Simulation summary

We ran rSCAN on barium lead chloride (BaPbCl4) [No. 123] and found that its calculated band gap is 3.7 eV.